First-principles data

[HSE06 hybrid DFT] tetragonal Ba4GaSb4 (space group No. 137): calculated band gap = 0.00 eV
[r2SCAN meta-GGA] TiNb3Ga4 (space group Pmn21): interband ε2 (3 eV) = 16, interband ε2 (5 eV) = 11
[HISS] hexagonal Au3Al (space group No. 187): volume = 17.0 Å³ per atom
[r2SCAN meta-GGA] Ta3Mo (space group Immm): mean Bader charge (Ta) = 0.22 e, mean Bader charge (Mo) = -0.66 e
[DFT (PBEsol)] cubic La3CoSn (space group No. 221): formation energy = -0.45 eV per atom
[r2SCAN meta-GGA] orthorhombic Au4Ga (space group No. 65): elastic constant (C44) = 18.7 GPa, elastic constant (C55) = 34.3 GPa, elastic constant (C66) = 17.5 GPa
[r2SCAN meta-GGA] tetragonal Au5SnSi (space group No. 123): mean Bader basin volume (Au) = 20.2 Å³, mean Bader basin volume (Sn) = 17.8 Å³, mean Bader basin volume (Si) = 10.8 Å³
[HSE06 hybrid DFT] orthorhombic ordered Sr0.5Ca0.5Se0.5S1.5 (space group No. 39): volume = 23.4 Å³ per atom
[r2SCAN+rVV10 with HSE06 band edges] SnSiSe3 (space group P21/c), Sn vacancy (remark: further charges may be stable): unpaired electrons (charge 0) = 0.00, unpaired electrons (charge -1) = 1, unpaired electrons (charge -2) = 0.00
[HSE06 + spin-orbit coupling] orthorhombic zinc selenite (ZnSeO3) (space group No. 62), electrons: highest power factor over relaxation time (300 K) = 16 ×10¹⁰ W/(m K² s), highest power factor over relaxation time (600 K) = 41 ×10¹⁰ W/(m K² s), highest power factor over relaxation time (900 K) = 62 ×10¹⁰ W/(m K² s)
[r2SCAN+D3(BJ)-ATM] rhombohedral K4CdBr6 (space group No. 167), neutral Cu(i) defect, 44-atom host supercell, chemical potentials taken from the elemental phases (remark: doubtful: it includes the strain energy of another functional's geometry): formation energy = 3.00 eV
[DFT-LDA] PtZr2S3Se3 (space group P3m1): formation energy = -1.17 eV per atom
[r2SCAN+rVV10 with HSE06 band edges] Li3N(10-10) [P6/mmm]/ZrO2(100) [P42/nmc]: valence offset (film less substrate) = 2.19 eV, conduction offset (film less substrate) = -1.50 eV
[r2SCAN+rVV10] F-43m GaP(111)B on Pc Ag2ZnSiS4(010): work of separation = 1.02 J/m², shortest distance across = 2.27 Å, interface dipole = -0.527 eV
[r2SCAN meta-GGA] monoclinic PbTaF7 (space group No. 11): electron mass (at 2° from [10−1]) = 2.4 m_e, electron mass (along b) = 11 m_e, electron mass (at 16° from [101]) = 17 m_e
[r2SCAN meta-GGA] BiMg2GaO6 (space group R3): bulk modulus = 164 GPa
[HSE06 hybrid DFT] MgAl2TeSe3 (space group P1), (001) surface, ending in half a plane of Al over Te, from the bulk band edges: surface ionization energy = 6.68 eV
[HSE06 hybrid DFT] apatite-type Ba5Mn3O12F, (10-11) surface, outermost layer a half-occupied layer of O, subsurface Ba, a half-occupied layer of O and O, from the bulk band edges: surface electron affinity = 1.89 eV
[r2SCAN shifted to the HSE06 gap] RbLaW2O8 (space group C2/m): refractive index at long wavelengths = 2.02, electronic permittivity = 4.07, refractive index at 589 nm = 2.06, birefringence at long wavelengths = 0.019, birefringence at 589 nm = 0.022, Abbe number = 31
[mBEEF] trigonal HfV3Ga2C2 (space group No. 156): density of states within about 0.2 eV of the Fermi level = 0.521 states/eV per atom
[r2SCAN meta-GGA] tetragonal K3MnH5 (space group No. 140): distance to the next valence band of its spin = 0.00 eV
[r2SCAN+rVV10] orthorhombic CoNiB2 (space group No. 31): volume = 7.7 Å³ per atom
[r2SCAN meta-GGA] eta′-Cu6Sn5, dilute Ni solute (remark: it replaces Cu; with a chemical potential of 0.0 eV for the replaced atom): heat of solution from its element = -0.62 eV
[r2SCAN meta-GGA] hexagonal beryllium sulphide (BeS) (space group No. 186): energy above hull = 0.0 meV/atom, cohesive energy = 4.60 eV/atom, density = 2.36 g/cm³; vs experimental value: BeS (F-43m): cohesive energy 824 kJ/mol, or 4.27 eV per atom (heats of formation); BeS (ZnS type, F-43m): density 2.36 g/cm³
[DFT (PBEsol)] orthorhombic ordered Sc0.25Ga0.25Al0.5N (space group No. 25): shear modulus (Hill average) = 78.57 GPa, Young's modulus (Hill average) = 205.8 GPa, Poisson's ratio (Hill average) = 0.310, longitudinal speed of sound in a polycrystal = 8.414 km/s, transverse speed of sound in a polycrystal = 4.417 km/s
[r2SCAN+rVV10] tetragonal Li2TlBr3 (space group No. 115): electrons per atom (filled shells, Tl 6s) = 1.9, band centre from the valence band top (filled shells, Tl 6s) = -3.34 eV, electrons per atom (filled shells, Tl 6p) = 0.8, electrons per atom (filled shells, Br 4p) = 5.6, band centre from the valence band top (filled shells, Br 4p) = -1.41 eV
[r2SCAN meta-GGA] cubic LaPd4Si12 (space group No. 204): interband ε2 (0.5 eV) = 100, interband ε2 (0.75 eV) = 67, interband ε2 (1 eV) = 42, interband ε2 (1.25 eV) = 29, interband ε2 (1.5 eV) = 20, interband ε2 (2 eV) = 21
[r2SCAN + spin-orbit coupling] orthorhombic As2SO6 (space group No. 18), electrons: Seebeck coefficient at 900 K (doping 1e+18 per cm³) = -816 μV/K, Seebeck coefficient at 900 K (doping 1e+19 per cm³) = -618 μV/K, Seebeck coefficient at 900 K (doping 1e+20 per cm³) = -420 μV/K, Seebeck coefficient at 900 K (doping 1e+21 per cm³) = -229 μV/K
[BEEF-vdW, on RPBE's structures] cubic Nb3Al2N (space group No. 213), (221) surface: adsorption energy of H by BEEF-vdW = -1.29 eV
[r2SCAN+rVV10] orthorhombic Zr3Ag4Zn2 (space group No. 66), (111) surface: work function = 3.87 eV
[r2SCAN+rVV10] monoclinic La6AsTe3S2 (space group No. 12): interband ε2 (0.5 eV) = 73, interband ε2 (0.75 eV) = 24, interband ε2 (1 eV) = 26, interband ε2 (1.25 eV) = 9.4, interband ε2 (1.5 eV) = 4.4, interband ε2 (2 eV) = 2.2
[r2SCAN+rVV10] rhombohedral Mo2SnC (space group No. 160): density of states within about 0.2 eV of the Fermi level = 0.678 states/eV per atom, mean Fermi velocity = 4.088 10⁵ m/s